DFT results

Calculations on AsMnO6Pd (#15) with r2SCAN+U yield an enthalpy of formation of -1.26 eV per atom. With r2SCAN+U, we obtain for Al3VO6 (R3) an enthalpy of formation of -3.15 eV per atom. Calculations on AlV2Zn (#123) with r²SCAN yield an enthalpy of formation of -0.25 eV per atom. Calculations on CdCu2SeSiTe3 (#8) with r2SCAN+SOC (remark: doubtful: it includes the strain energy of another functional's geometry) yield an enthalpy of formation of -0.27 eV per atom. With RPBE, we obtain for RbAuI3 (C2/m) (remark: it relaxed far from the starting structure) an enthalpy of formation of -0.71 eV per atom. Calculations on ordered In0.75Ga0.25As0.75Sb0.25 (#160) with HSE yield an enthalpy of formation of -0.33 eV per atom. Calculations on O12Ta4Th (#139) with r²SCAN yield an enthalpy of formation of -3.24 eV per atom. With r²SCAN, we obtain for F7PuTc (#4) an enthalpy of formation of -3.22 eV per atom.